Computed values

1. ordered Ga0.5In0.5P0.5Sb0.5 in R3m, rhombohedral: PBEsol lowest optical phonon at the zone centre (negative if imaginary) 47.44 cm⁻¹
2. GeSi2 in Imm2, orthorhombic, P = 0.5 GPa: LDA lowest optical phonon at the zone centre (negative if imaginary) 103.5 cm⁻¹
3. CuSe3 in P4/mmm, tetragonal: PBE+D3(BJ) lowest optical phonon at the zone centre (negative if imaginary) 11.11 cm⁻¹
4. Na2TaNbO6 in R3, +3% biaxial strain in the (0001) plane, other dimensions held: SevenNet-0+D3(BJ) (machine-learned potential) lowest optical phonon at the zone centre (negative if imaginary) 51.35 cm⁻¹
5. AlBP2 in P-4m2, tetragonal, (110) biaxial strain, ε = -1.5%: PET-OMat-S (machine-learned potential) lowest optical phonon at the zone centre (negative if imaginary) 194.9 cm⁻¹
6. GaBPSb in P3m1, trigonal: PET-MAD-S 1.6 (machine-learned potential) lowest optical phonon at the zone centre (negative if imaginary) 84.58 cm⁻¹
7. ordered Zr0.5Hf0.5N in P-6m2, hexagonal: PBE lowest optical phonon at the zone centre (negative if imaginary) 146.2 cm⁻¹
8. GePbC2 in P-4m2, tetragonal: PBEsol lowest optical phonon at the zone centre (negative if imaginary) 134.1 cm⁻¹, mean lattice thermal conductivity at 300 K 85.80 W/(m K), lattice thermal conductivity across the c axis at 300 K 99.02 W/(m K), lattice thermal conductivity along the c axis at 300 K 59.35 W/(m K), mean lattice thermal conductivity at 300 K with a single isotope of each element 110.9 W/(m K)
9. TiAl in P-3m1: EAM (force field) (remark: doubtful: it relaxed to a cell whose proportions differ from the given one's by over 8%) lowest optical phonon at the zone centre (negative if imaginary) 58.47 cm⁻¹
10. ZrTi2HfN4 in P4mm: r2SCAN lowest optical phonon at the zone centre (negative if imaginary) 131.6 cm⁻¹
11. ordered In0.5Al0.5P0.5As0.5 in P3m1, trigonal, (0001) biaxial strain, ε = -1.2%: PBEsol lowest optical phonon at the zone centre (negative if imaginary) 55.83 cm⁻¹, mean lattice thermal conductivity at 300 K 29.74 W/(m K), lattice thermal conductivity across the c axis at 300 K 30.68 W/(m K), lattice thermal conductivity along the c axis at 300 K 27.86 W/(m K), mean lattice thermal conductivity at 300 K with a single isotope of each element 29.79 W/(m K)
12. tetragonal barium dioxide, (001) biaxial strain, ε = +1.2%: vdW-DF2 lowest optical phonon at the zone centre (negative if imaginary) 94.52 cm⁻¹
13. ordered VSi0.5Ge0.5 in Pmmm, orthorhombic: PET-OMAD-S (machine-learned potential) lowest optical phonon at the zone centre (negative if imaginary) -82.38 cm⁻¹
14. NiCoSi2 in P4/mmm, tetragonal, keeping the RuCoSi2 lattice: LDA lowest optical phonon at the zone centre (negative if imaginary) 79.45 cm⁻¹
15. Pb2CdTe3 in P-3m1, trigonal: PET-OMat-S (machine-learned potential) lowest optical phonon at the zone centre (negative if imaginary) 16.14 cm⁻¹
16. BaCd2P2 in P-3m1, trigonal: PBEsol lowest optical phonon at the zone centre (negative if imaginary) 67.25 cm⁻¹, mean lattice thermal conductivity at 300 K 5.147 W/(m K), lattice thermal conductivity across the c axis at 300 K 5.727 W/(m K), lattice thermal conductivity along the c axis at 300 K 3.989 W/(m K), mean lattice thermal conductivity at 300 K with a single isotope of each element 5.342 W/(m K)
17. Ta2CuAl in P4/mmm, tetragonal: PET-OMat-S (machine-learned potential) lowest optical phonon at the zone centre (negative if imaginary) 90.25 cm⁻¹
18. ThRu3Si2 in P6/mmm: PET-OMat-S (machine-learned potential) lowest optical phonon at the zone centre (negative if imaginary) 13.59 cm⁻¹
19. WPtSi in F-43m, cubic: PBEsol lowest optical phonon at the zone centre (negative if imaginary) 176.5 cm⁻¹
20. wurtzite boron nitride, P = 6 GPa: PBEsol lowest optical phonon at the zone centre (negative if imaginary) 469.1 cm⁻¹, mean lattice thermal conductivity at 300 K 785.3 W/(m K), lattice thermal conductivity across the c axis at 300 K 802.2 W/(m K), lattice thermal conductivity along the c axis at 300 K 751.6 W/(m K), mean lattice thermal conductivity at 300 K with a single isotope of each element 1445 W/(m K) [experiment: BN (hexagonal (α-BN), P63/mmc) at ambient pressure: thermal conductivity 2.9 W/(m K) (along c); BN (phase not stated) at ambient pressure: thermal conductivity 390 W/(m K) (in the basal plane, 300 K, pyrolytic, parallel to layers, 95.6% dense); BN (zincblende, F-43m) at ambient pressure: thermal conductivity 7.6 W/(cm K) (298 K)]
21. ordered Ta0.5Nb0.5N in P-6, hexagonal: PET-OMat-S (machine-learned potential) lowest optical phonon at the zone centre (negative if imaginary) 151.3 cm⁻¹
22. MoRuNiAl in P4mm, tetragonal: MACE-MPA-0 (machine-learned potential) lowest optical phonon at the zone centre (negative if imaginary) 110.0 cm⁻¹
23. wurtzite ZnS in P63mc: LDA lowest optical phonon at the zone centre (negative if imaginary) 71.86 cm⁻¹
24. ordered In0.5Al0.5N in P3m1, trigonal: PBEsol lowest optical phonon at the zone centre (negative if imaginary) 142.6 cm⁻¹, mean lattice thermal conductivity at 300 K 87.83 W/(m K), lattice thermal conductivity across the c axis at 300 K 95.32 W/(m K), lattice thermal conductivity along the c axis at 300 K 72.85 W/(m K), mean lattice thermal conductivity at 300 K with a single isotope of each element 88.74 W/(m K)